CoO6SnSr2 in #123 by r²SCAN+U → stiffness coefficient c11 299 GPa, stiffness coefficient c12 81.9 GPa, stiffness coefficient c13 93.9 GPa, stiffness coefficient c33 313 GPa, stiffness coefficient c44 87.7 GPa, stiffness coefficient c66 89.4 GPa
La7O30Ta3W4 in #2 by r2SCAN → stiffness coefficient c45 -3.1 GPa, stiffness coefficient c46 7.4 GPa, stiffness coefficient c56 -0.7 GPa
TmCrB4 in Pbam by r2SCAN → stiffness coefficient c11 533 GPa, stiffness coefficient c12 75.7 GPa, stiffness coefficient c13 69.9 GPa, stiffness coefficient c22 529 GPa, stiffness coefficient c23 75.8 GPa, stiffness coefficient c33 417 GPa
CoGd7I12 in #1 by r²SCAN+rVV10 → stiffness coefficient c45 1.6 GPa, stiffness coefficient c46 -0.1 GPa, stiffness coefficient c56 0.3 GPa
PTe2Y3 in #12 by r²SCAN+rVV10 → stiffness coefficient c44 58.5 GPa, stiffness coefficient c55 58.8 GPa, stiffness coefficient c66 46.5 GPa, stiffness coefficient c15 -21.5 GPa, stiffness coefficient c25 22.3 GPa, stiffness coefficient c35 0.7 GPa
AlPd5Sc in #123 by r2SCAN → stiffness coefficient c11 205 GPa, stiffness coefficient c12 120 GPa, stiffness coefficient c13 127 GPa, stiffness coefficient c33 199 GPa, stiffness coefficient c44 66.8 GPa, stiffness coefficient c66 75.1 GPa
half-Heusler RuSbTa by r2SCAN → stiffness coefficient c11 293 GPa, stiffness coefficient c12 141 GPa, stiffness coefficient c44 79.0 GPa
PdRuF6 in R-3 by r2SCAN → stiffness coefficient c15 -6.4 GPa